First-principles data

Sc6Pd7Al16 [Fm-3m]
functional: r²SCAN
C11: 194 GPa
C12: 87.7 GPa
C44: 81.5 GPa

Na2Mg3SnAs4 [Cm]
functional: r2SCAN+rVV10
mean Bader basin volume V_Bader of Na: 10.0 Å3
mean Bader basin volume V_Bader of Mg: 6.9 Å3
mean Bader basin volume V_Bader of Sn: 24.8 Å3
mean Bader basin volume V_Bader of As: 43.5 Å3

Ca2Rh4ZnSn3 [P-4m2]
functional: r²SCAN
V/N: 20 Å³/atom

LiBa2B5O10 [P2_1/m]
functional: r²SCAN
remark: without LO-TO splitting
maximum zone-center phonon frequency (no LO-TO splitting): 1455 cm⁻¹

Mg6InGa3 [P2_1/m]
functional: r²SCAN
ΔHf: -0.1 eV per atom

KPu2F6 [I4/mmm]
functional: r2SCAN+U
Bader partial charge averaged over K sites: 0.90 e
Bader partial charge averaged over Pu sites: 2.03 e
Bader partial charge averaged over F sites: -0.83 e

Hf4GaC3 [P6_3/mmc]
functional: r²SCAN
interband part of Im ε(ω) at a photon energy of 3 eV: 11
interband part of Im ε(ω) at a photon energy of 5 eV: 8.3

Cs2Y2MgZnSe6 [Amm2]
functional: DD-r2SCANH
calculated electronic band gap: 4.1 eV